Calculations on InB3N3Sb [P3m1, No. 156] with rev-vdW-DF2 yield a unit cell volume (Z = 1) of 84.53 Å³.
With vdW-DF2, we obtain for NaCl-type silver monoiodide a unit cell volume of 263.3 Å³ and a number of atoms in the cell of 8.
Calculations on Ni3Ag5 [Cmmm, No. 65] with r2SCAN yield a unit cell volume (Z = 2) of 235.2 Å³ and a volume per atom of 14.70 Å³.
Calculations on Si7PH7 [Pm] with r2SCAN+rVV10 yield a unit cell volume (15 atoms) of 246.6 Å³.